| formula | symmetry | theory | states at Fermi level [per eV per atom] |
|---|---|---|---|
| monoclinic ruthenium monophosphide | P2_1/c, monoclinic | DFT-r2SCAN | 0.28 |